Calculations on Y7O6F9 (space group C2) with DFT-HSE06 yield a theoretical minimum direct band gap of 6.66 eV and a theoretical electronic band gap Eg with SOC included of 6.60 eV. With r2SCAN+rVV10, we obtain for the tetragonal magnesium silicon arsenide (110)/orthorhombic ZrGeTe4 (010) interface a W_sep of 0.336 J/m², a shortest interatomic distance across the interface of 2.77 Å and a dipole potential step across the interface of -0.254 eV. With r2SCAN+rVV10, we obtain for AgCuPSe4 (space group I-4) a real part of the relative permittivity at 633 nm of 6.9 and an imaginary part of the dielectric function at 633 nm of 1.2. Calculations on VW4Al (space group C2/m) with DFT-r2SCAN yield a worst-axis ρ0λ of 19.4 ×10⁻¹⁶ Ω m².